Simulation summary

Fe-Ni compound Fe3Ni2 (space group I4/mmm) by PBEsol, Reuss's bound at 300 K -> bulk modulus in the Reuss approximation at 300 K calculated with the PBEsol functional 189.9 GPa [lab value: Fe0.60Ni0.40 (alloy, Fm-3m): bulk modulus 129 GPa (paramagnetic-state modulus)]